First-principles data

Ba2LaAlS5 (space group Cmc21) was studied in r²SCAN and r²SCAN+rVV10 (remark: signs depend on the cell's orientation), where its electronic term of the EO tensor element r23 equals -0.68 pm/V, its electronic term of the EO tensor element r42 equals -0.70 pm/V, its electronic term of the EO tensor element r33 equals -0.53 pm/V, its electronic term of the EO tensor element r13 equals 0.36 pm/V and its electronic term of the EO tensor element r51 equals 0.39 pm/V. KCa(CO3)F (space group P-6m2) was studied in DFT-r2SCAN (remark: signs depend on the cell's orientation), where its electronic term of the EO tensor element r22 equals -1.56 pm/V. Rb2ThF6 (space group P-62m) was studied in DFT-r2SCAN (remark: signs depend on the cell's orientation), where its electronic term of the EO tensor element r11 equals 0.36 pm/V. Cu3TaTe4 (space group P-43m) was studied in r²SCAN and r²SCAN+rVV10 (remark: signs depend on the cell's orientation), where its electronic term of the EO tensor element r41 equals 1.39 pm/V. Within DFT-r2SCAN, SrSi7P10 (space group P1) (remark: signs depend on the cell's orientation) is found to have an electronic term of the EO tensor element r11 of 3.50 pm/V, an electronic term of the EO tensor element r32 of 2.94 pm/V, an electronic term of the EO tensor element r43 of 2.99 pm/V, an electronic term of the EO tensor element r13 of -2.37 pm/V, an electronic term of the EO tensor element r51 of -2.30 pm/V and an electronic term of the EO tensor element r62 of -1.69 pm/V. Within r²SCAN and r²SCAN+rVV10, MgAl2Te3Se (space group P1) (remark: signs depend on the cell's orientation) is found to have an electronic term of the EO tensor element r41 of 2.40 pm/V, an electronic term of the EO tensor element r52 of 2.38 pm/V, an electronic term of the EO tensor element r63 of 2.47 pm/V, an electronic term of the EO tensor element r23 of 0.64 pm/V, an electronic term of the EO tensor element r51 of -0.63 pm/V and an electronic term of the EO tensor element r13 of -0.65 pm/V. Within r²SCAN and r²SCAN+rVV10, Tl3SbS3 (space group R3m) (remark: signs depend on the cell's orientation) is found to have an electronic term of the EO tensor element r51 of 0.45 pm/V, an electronic term of the EO tensor element r33 of -1.78 pm/V, an electronic term of the EO tensor element r13 of 0.39 pm/V and an electronic term of the EO tensor element r22 of 0.42 pm/V. Within DFT-r2SCAN, RbIO2F2 (space group Pca21) (remark: signs depend on the cell's orientation) is found to have an electronic term of the EO tensor element r33 of 3.09 pm/V, an electronic term of the EO tensor element r42 of 0.44 pm/V, an electronic term of the EO tensor element r13 of 0.06 pm/V, an electronic term of the EO tensor element r23 of 0.47 pm/V and an electronic term of the EO tensor element r51 of 0.06 pm/V.